Simulation summary

Ge, S_Ge-Si_Ge pair by HSE06 hybrid DFT => total magnetisation (charge state +2) 0 μB, total magnetisation (charge state +1) 1 μB, total magnetisation (charge state 0) 0 μB
CoNiAg in I4mm by DFT (PBEsol) => formation energy from the elements 0.24 eV atom⁻¹
Mo₂SiC in Imm2 by r2SCAN meta-GGA => density ρ 8.052 g/cc, average nearest-neighbor distance 2.157 Å, lattice parameter a 2.983 Å, unit-cell parameter b 7.026 Å, c 4.566 Å, mean bond length between the Mo site and its 2 nearest neighbours 2.310 Å
C12H30N2O7 in R3 by r2SCAN+rVV10 => E above hull 198 meV per atom, crystal binding energy relative to isolated atoms 4.13 eV atom⁻¹, density ρ 1.39 g/cc
SrRhPtSi₂ in I4̄m2 by r2SCAN meta-GGA => shear modulus of elasticity 45.6 GPa, Young modulus 119 GPa, Poisson's ratio σ 0.30, density ρ 8.19 g/cc, K 98.5 GPa, A^U 3.2
ordered Pb₂ZnSe₁.₅Te₁.₅ in C2/m, external pressure of 6 GPa by r2SCAN meta-GGA => lattice parameter a 18.13 Å, unit-cell parameter b 4.134 Å, c 8.448 Å, density ρ 8.469 g/cc, average nearest-neighbor distance 2.831 Å, minimum distance from Pb to its nearest neighbors 2.908 Å
Sr₂Ge₂Se₅ in P2₁/c, S_Se center, lattice site 4e (0.32, 0.51, 0.29), growth environment where the defect forms most readily by r2SCAN+rVV10 with HSE06 band edges (remark: further charges may be stable) => E_form at the VBM (q = 0) 0.00 eV, E_form at the VBM (q = -1) 2.46 eV, E_form at the VBM (q = -2) 4.82 eV, E_form at the VBM (q = -3) 7.24 eV
Cs2ScGaTe4 in Fddd by r2SCAN+rVV10 => abs(CQ) for Sc 2.44 MHz, highest Sc NQR frequency 0.491 MHz, EFG tensor eigenvalue Vzz for Ga -1.51 ×10²¹ V/m², ηQ(Ga) 0.00, abs(CQ) for Ga 6.25 MHz, highest Ga NQR frequency 3.13 MHz
BiHfTaO₆ in P3̄1c by r2SCAN meta-GGA => dimensionless Fröhlich coupling strength for electrons 2.58, polaronic binding energy of a conduction electron 169 meV, electron effective mass including polaronic renormalisation 1.4 m₀, hole polaron coupling constant (Froehlich alpha) 2.13, hole polaron binding energy 139 meV, m_pol (holes) 0.87 m₀
Ga₂TeS₄ in I4/m by r2SCAN+rVV10 => number of electrons in occupied 4s states per Ga atom 1.0, occupied Ga 4s band centre relative to the VBM -7.72 eV, number of electrons in occupied 4p states per Ga atom 1.7, number of electrons in occupied 5s states per Te atom 2.0, occupied Te 5s band centre relative to the VBM -10.04 eV, number of electrons in occupied 5p states per Te atom 3.6
RbAu₃Ga₂ in Pnma by r2SCAN meta-GGA => width of the hyperbolic region 0.00 eV, mean imaginary part of the interband dielectric function from 800 to 2500 nm 40
thortveitite-type Sc₂Ge₂O₇ in C2/m by r2SCAN meta-GGA => first-order pressure coefficient of the electronic gap 36.0 meV/GPa, computed dE_g/d ln V -5.48 eV, computed derivative of the smallest direct gap with respect to ln V -6.24 eV, K 152 GPa